Q: What does MACE-MPA-0 (machine-learned potential) give for the (101) surface plane of tetragonal In4Sc5Zr (No. 123) (film 9.7 angstroms in thickness)?
A: The surface formation energy is 1.22 J m⁻².

Q: What does PET-OMat-S (machine-learned potential) give for the (11-20) surface of ScZrPSe (R3m) (5.5 Å film)?
A: The surface formation energy is 1.21 J m⁻².

Q: What does r²SCAN give for the (131) surface of NaMg2Zr2TaN6 (Fddd)?
A: The surface formation energy is 1.21 J m⁻².

Task: estimate the r²SCAN result for the (20-21) surface plane of hexagonal AlC2NSi2 (No. 186) (remark: may be polar).
Answer: surface formation energy 2.90 J m⁻²

Q: What does r²SCAN give for the (211) surface plane of cubic B6Ca (No. 221)?
A: The surface formation energy is 2.36 J m⁻².

Task: estimate the RPBE result for the (113) surface plane of tetragonal Pd12Sn3Ta (No. 123).
Answer: surface formation energy 1.12 J m⁻²

Task: estimate the r²SCAN result for the (10-10) surface plane of hexagonal C2Cr4GeIn (No. 194).
Answer: surface formation energy 1.58 J m⁻²

Q: What does EAM (force field) give for the (110) surface plane of tetragonal Ag5Zr3 (No. 123) (film 11.8 angstroms in thickness)?
A: The surface formation energy is 1.14 J m⁻².

Task: estimate the r2SCAN+rVV10 result for the (001) surface of Cu3ZnTi24Se48I (Pm).
Answer: surface formation energy 0.10 J m⁻²

Q: What does r²SCAN give for the (001) surface plane of orthorhombic FeGeSi (No. 64) (without spin polarization) (remark: may be polar)?
A: The surface formation energy is 1.69 J m⁻².

Task: estimate the r²SCAN result for the (20-1) surface plane of monoclinic Cu4K2Se9Y4 (No. 12).
Answer: surface formation energy 0.42 J m⁻²

Task: estimate the HSE result for the (110) surface plane of tetragonal Al4Fe5W (No. 123) (film 8.1 angstroms in thickness) (remark: doubtful: it includes the strain energy of another functional's geometry).
Answer: surface formation energy 1.61 J m⁻²

Q: What does r²SCAN give for the (100) surface plane of orthorhombic Ga4Pt2ScY (No. 38) (terminated by half a plane of YPt over Ga)?
A: The surface formation energy is 1.66 J m⁻².

Task: estimate the r2SCAN+rVV10 result for the (10-1) surface plane of monoclinic Ba2Mg2P3 (No. 12) (terminated by Mg over BaP).
Answer: surface formation energy 0.66 J m⁻²

Q: What does r²SCAN give for the (321) surface of HoTl (Pm-3m)?
A: The surface formation energy is 0.90 J m⁻².

Q: What does r²SCAN give for the (001) surface plane of cubic CoPTe (No. 198) (film 11.5 angstroms in thickness)?
A: The surface formation energy is 0.88 J m⁻².

Task: estimate the r²SCAN result for the (10-12) surface plane of NiAs-type ScTe.
Answer: surface formation energy 0.72 J m⁻²

Task: estimate the GGA-PBEsol result for the (001) surface plane of orthorhombic Ag5Au6Cu (No. 71) (film 12.1 angstroms in thickness).
Answer: surface formation energy 1.16 J m⁻²

Task: estimate the r²SCAN result for the (11-26) surface plane of rhombohedral Ba2O16Zr7 (No. 148).
Answer: surface formation energy 1.10 J m⁻²

Q: What does HISS give for the (001) surface plane of tetragonal CdPb4S5 (No. 87) (film 5.9 angstroms in thickness) (remark: doubtful: it includes the strain energy of another functional's geometry)?
A: The surface formation energy is 0.11 J m⁻².

Q: What does r²SCAN give for the (100) surface plane of cubic Ba2NaO6Os (No. 225) (terminated by half a plane of Ba over O)?
A: The surface formation energy is 0.96 J m⁻².

Task: estimate the r²SCAN result for the (110) surface plane of tetragonal MoNb2Si (No. 133).
Answer: surface formation energy 2.34 J m⁻²

Task: estimate the PBEsol+SOC result for the (001) surface of SrPo (Fm-3m) (10.1 Å film) (remark: doubtful: it includes the strain energy of another functional's geometry).
Answer: surface formation energy 0.31 J m⁻²

Q: What does r²SCAN give for the (001) surface plane of orthorhombic AlGaMgO4 (No. 74) (remark: may be polar)?
A: The surface formation energy is 1.74 J m⁻².